We ran self-consistent phonons (a learned potential corrected by PBEsol, on DFT's structure as the potential relaxed it when warm) on Ba3O2Te [Immm] (temperature: 1200) and found that its minimum static SCPH frequency in the superlattice at 1200 K with a PBEsol-corrected potential is 16 cm^-1, its static SCPH frequency of the lowest cell-doubling mode at 1200 K with a PBEsol-corrected potential is 28 cm^-1, its lowest optical phonon frequency at Γ in the static limit at 1200 K from SCPH with a PBEsol-corrected interatomic potential is 44 cm^-1, its static frequency of the lowest zone-center optical phonon, if polar, at 1200 K (SCPH, PBEsol-corrected potential) is 44 cm^-1, its SCPH anharmonicity score at 1200 K for the structure relaxed by a PBEsol-corrected machine-learned interatomic potential is 0.57 and its V_atom (1200 K, SCPH, PBEsol-corrected machine-learned force field) is 29.14 Å3/atom.